inverse spinel zinc orthostannate (P4₁22), vacant Zn site, site 4a at 0 0.22 0, in the growth that favours it most / r²SCAN with HSE06 band edges / formation energy with the Fermi level at midgap: 3.37 eV